{"compound": "ZnAlSbTe", "space_group": "R3m, #160", "method": "r2SCAN+rVV10 with independent particles and HSE06's gap, at long wavelengths", "zero-frequency birefringence at the independent-particle level": 0.028, "static refractive index in the independent-particle approximation": 2.93}
{"compound": "Ni2V4O9", "space_group": "Cc", "method": "r2SCAN+U with independent particles and r2SCAN+U's gap, at long wavelengths", "zero-frequency birefringence at the independent-particle level": 0.129, "static refractive index in the independent-particle approximation": 3.50}
{"compound": "CuAu-ordered In0.5Al0.5As", "method": "r2SCAN with independent particles and HSE06's gap, at long wavelengths", "zero-frequency birefringence at the independent-particle level": 0.015, "static refractive index in the independent-particle approximation": 3.03}